{"formula": "La₂PbSe", "sg": "I4₁/amd, tetragonal", "xc": "r2SCAN+rVV10", "electronic density of states N(E_F) with SO coupling [per eV per atom]": 0.25}
{"formula": "La₄Bi₂AsSe", "sg": "P2/m, monoclinic", "xc": "r2SCAN+rVV10", "electronic density of states N(E_F) with SO coupling [per eV per atom]": 0.32}
{"formula": "Ag₆Au", "sg": "R3̄m, rhombohedral", "xc": "r2SCAN", "electronic density of states N(E_F) with SO coupling [per eV per atom]": 0.26}
{"formula": "ScSn₂", "sg": "Cmcm, orthorhombic", "xc": "r2SCAN", "electronic density of states N(E_F) with SO coupling [per eV per atom]": 0.42}
{"formula": "HfZrSi2", "sg": "Amm2", "xc": "r2SCAN", "electronic density of states N(E_F) with SO coupling [per eV per atom]": 0.22, "atomization energy per atom with SOC [eV per atom]": 6.14}
{"formula": "Ta₂InC", "sg": "P6₃/mmc, hexagonal", "xc": "r2SCAN", "electronic density of states N(E_F) with SO coupling [per eV per atom]": 0.43}
{"formula": "HfZrCoNi", "sg": "Amm2", "xc": "r2SCAN", "electronic density of states N(E_F) with SO coupling [per eV per atom]": 0.70, "atomization energy per atom with SOC [eV per atom]": 5.57}
{"formula": "Ac₂AgNiO₆", "sg": "P2₁/c, monoclinic", "xc": "r2SCAN+U", "electronic density of states N(E_F) with SO coupling [per eV per atom]": 0.15}
{"formula": "Li₁₃Sn₅", "sg": "P3̄m1, trigonal", "xc": "r2SCAN", "electronic density of states N(E_F) with SO coupling [per eV per atom]": 0.17}
{"formula": "RuIr₅", "sg": "Cmmm, orthorhombic", "xc": "r2SCAN", "electronic density of states N(E_F) with SO coupling [per eV per atom]": 0.79, "atomization energy per atom with SOC [eV per atom]": 6.39}
{"formula": "Y₇Pt₂Se₂", "sg": "Imm2, orthorhombic", "xc": "r2SCAN", "electronic density of states N(E_F) with SO coupling [per eV per atom]": 0.70}
{"formula": "Ti2NiSb", "sg": "P21/m", "xc": "r2SCAN", "electronic density of states N(E_F) with SO coupling [per eV per atom]": 0.84}
{"formula": "BaAu₄Sn₄", "sg": "C2/m, monoclinic", "xc": "r2SCAN", "electronic density of states N(E_F) with SO coupling [per eV per atom]": 0.45}
{"formula": "Ho2Au2Sn", "sg": "P42/mnm", "xc": "r2SCAN", "electronic density of states N(E_F) with SO coupling [per eV per atom]": 0.30}
{"formula": "YAg₂Sn₂", "sg": "I4/mmm, tetragonal", "xc": "r2SCAN", "electronic density of states N(E_F) with SO coupling [per eV per atom]": 0.23}
{"formula": "LiSn2Br6", "sg": "Pnnm", "xc": "r2SCAN+rVV10", "electronic density of states N(E_F) with SO coupling [per eV per atom]": 0.32}
{"formula": "A15 V₃Au", "xc": "r2SCAN", "electronic density of states N(E_F) with SO coupling [per eV per atom]": 1.20}
{"formula": "Hf₆IrAs₂", "sg": "P6̄2m, hexagonal", "xc": "r2SCAN", "electronic density of states N(E_F) with SO coupling [per eV per atom]": 0.52}
{"formula": "TaMn₄Ni₁₅", "sg": "P4/mmm, tetragonal", "xc": "r2SCAN", "electronic density of states N(E_F) with SO coupling [per eV per atom]": 0.46, "atomization energy per atom with SOC [eV per atom]": 4.67}
{"formula": "ScMgAu2Al2", "sg": "P-3m1", "xc": "r2SCAN", "electronic density of states N(E_F) with SO coupling [per eV per atom]": 0.36}
{"formula": "Pu₃Br₃F₅", "sg": "P6̄2m, hexagonal", "xc": "r2SCAN+rVV10", "electronic density of states N(E_F) with SO coupling [per eV per atom]": 0.84}
{"formula": "Ba₃Au₃Zn₈", "sg": "Immm, orthorhombic", "xc": "r2SCAN", "electronic density of states N(E_F) with SO coupling [per eV per atom]": 0.44}
{"formula": "TaCoRuRh", "sg": "Pmmm", "xc": "r2SCAN", "electronic density of states N(E_F) with SO coupling [per eV per atom]": 0.71, "atomization energy per atom with SOC [eV per atom]": 6.20}
{"formula": "Nb3V3Pt2", "sg": "R32", "xc": "r2SCAN", "electronic density of states N(E_F) with SO coupling [per eV per atom]": 0.89, "atomization energy per atom with SOC [eV per atom]": 5.86}